Calculated properties

HgZn3BeSe5 in P1, (2-12) surface / r2SCAN+rVV10 / specific surface energy: 0.52 J/m²